DFT results

the cubic La6Ni6P17 (411) surface (space group No. 217) (NM calculation) was studied in r²SCAN, where its surface energy per unit area equals 1.21 J m⁻².
the orthorhombic CdS2 (001) surface (space group No. 61) was studied in r2SCAN+rVV10, where its surface energy per unit area equals 0.44 J m⁻².
the tetragonal Au2GaBO4 (114) surface (space group No. 82) was studied in r²SCAN (remark: perhaps lowered by a distortion), where its surface energy per unit area equals 0.20 J m⁻².
A (100)-oriented surface of kyanite (Al2SiO5) (space group No. 2) (terminated by O (out of AlO), with Al (out of AlO) and O beneath) was studied in r²SCAN, where its surface energy per unit area equals 1.84 J m⁻².